Calculated properties

We ran r²SCAN on tetragonal Rh₂MnAl (space group P4/mmm, no. 123) and found that its Rh 4d PDOS per atom integrated over occupied states is 8.5, its barycentre of the filled part of the Rh 4d band referenced to the Fermi energy is -2.78 eV, its Mn 3d PDOS per atom integrated over occupied states is 5.4, its barycentre of the filled part of the Mn 3d band referenced to the Fermi energy is -2.88 eV, its Al 3p PDOS per atom integrated over occupied states is 2.1 and its barycentre of the filled part of the Al 3p band referenced to the Fermi energy is -4.08 eV.

We ran r²SCAN on tetragonal PdPtCu₂ (space group P4/mmm, no. 123) and found that its Pd 4d PDOS per atom integrated over occupied states is 9.5, its barycentre of the filled part of the Pd 4d band referenced to the Fermi energy is -2.38 eV, its Pt 5d PDOS per atom integrated over occupied states is 9.2, its barycentre of the filled part of the Pt 5d band referenced to the Fermi energy is -2.82 eV, its Cu 3d PDOS per atom integrated over occupied states is 9.7 and its barycentre of the filled part of the Cu 3d band referenced to the Fermi energy is -2.10 eV.

We ran r²SCAN on orthorhombic Sr₄Ga₃Al (space group Pmm2, no. 25) and found that its Ga 4s PDOS per atom integrated over occupied states is 1.4, its barycentre of the filled part of the Ga 4s band referenced to the Fermi energy is -5.86 eV, its Ga 4p PDOS per atom integrated over occupied states is 2.9, its barycentre of the filled part of the Ga 4p band referenced to the Fermi energy is -1.42 eV, its Al 3p PDOS per atom integrated over occupied states is 2.8 and its barycentre of the filled part of the Al 3p band referenced to the Fermi energy is -1.40 eV.

We ran r2SCAN+rVV10 on rhombohedral La₅BiSb₄ (space group R3̄m, no. 166) and found that its La 5d PDOS per atom integrated over occupied states is 1.9, its La 4f PDOS per atom integrated over occupied states is 0.2, its barycentre of the filled part of the La 4f band referenced to the Fermi energy is -1.14 eV, its Bi 6s PDOS per atom integrated over occupied states is 1.6, its barycentre of the filled part of the Bi 6s band referenced to the Fermi energy is -10.08 eV and its Bi 6p PDOS per atom integrated over occupied states is 3.7.

When Sc2RuCu2 (space group I4/mmm) is calculated with r²SCAN, the Sc 3d PDOS per atom integrated over occupied states is 1.9, the barycentre of the filled part of the Sc 3d band referenced to the Fermi energy is -2.04 eV, the Ru 4d PDOS per atom integrated over occupied states is 7.6, the barycentre of the filled part of the Ru 4d band referenced to the Fermi energy is -2.02 eV, the Cu 3d PDOS per atom integrated over occupied states is 9.7 and the barycentre of the filled part of the Cu 3d band referenced to the Fermi energy is -3.10 eV.

We ran r2SCAN+rVV10 on La5YTe6 (space group C2/m) and found that its La 5d PDOS per atom integrated over occupied states is 2.2, its La 4f PDOS per atom integrated over occupied states is 0.2, its barycentre of the filled part of the La 4f band referenced to the Fermi energy is -1.93 eV, its Y 4d PDOS per atom integrated over occupied states is 2.1, its Te 5s PDOS per atom integrated over occupied states is 1.6 and its barycentre of the filled part of the Te 5s band referenced to the Fermi energy is -12.37 eV.

We ran r²SCAN on tetragonal La₂ScIn₃ (space group P4/mmm, no. 123) and found that its In 5s PDOS per atom integrated over occupied states is 1.2, its barycentre of the filled part of the In 5s band referenced to the Fermi energy is -5.56 eV, its In 5p PDOS per atom integrated over occupied states is 2.1 and its barycentre of the filled part of the In 5p band referenced to the Fermi energy is -1.91 eV.

We ran r2SCAN+rVV10 on orthorhombic La₂Sn₃Bi₃ (space group Pmmm, no. 47) and found that its La 5d PDOS per atom integrated over occupied states is 2.2, its barycentre of the filled part of the La 5d band referenced to the Fermi energy is -2.89 eV, its La 4f PDOS per atom integrated over occupied states is 0.2, its barycentre of the filled part of the La 4f band referenced to the Fermi energy is -1.12 eV, its Sn 5s PDOS per atom integrated over occupied states is 1.6 and its barycentre of the filled part of the Sn 5s band referenced to the Fermi energy is -6.96 eV.

We ran r2SCAN+rVV10 on Y5Al2Bi2 (space group Cmce) and found that its Bi 6p PDOS per atom integrated over occupied states is 3.8 and its barycentre of the filled part of the Bi 6p band referenced to the Fermi energy is -2.70 eV.

When tetragonal La₂Sc₄Sn₃O₂ (space group I4/mmm, no. 139) is calculated with r²SCAN, the La 5d PDOS per atom integrated over occupied states is 2.1, the barycentre of the filled part of the La 5d band referenced to the Fermi energy is -2.05 eV, the La 4f PDOS per atom integrated over occupied states is 0.1, the barycentre of the filled part of the La 4f band referenced to the Fermi energy is -1.63 eV, the Sc 3d PDOS per atom integrated over occupied states is 1.6 and the barycentre of the filled part of the Sc 3d band referenced to the Fermi energy is -2.64 eV.

When orthorhombic La₅AuIn₂ (space group Pbam, no. 55) is calculated with r²SCAN, the In 5s PDOS per atom integrated over occupied states is 1.2, the barycentre of the filled part of the In 5s band referenced to the Fermi energy is -5.21 eV, the In 5p PDOS per atom integrated over occupied states is 2.2 and the barycentre of the filled part of the In 5p band referenced to the Fermi energy is -1.19 eV.

When triclinic C₆H₃O₂NCl₂ (space group P1̄, no. 2) is calculated with r2SCAN+rVV10, the N 2p PDOS per atom integrated over occupied states is 1.8, the barycentre of the filled part of the N 2p band referenced to the valence band edge Ev is -7.83 eV, the Cl 3p PDOS per atom integrated over occupied states is 5.0 and the barycentre of the filled part of the Cl 3p band referenced to the valence band edge Ev is -2.88 eV.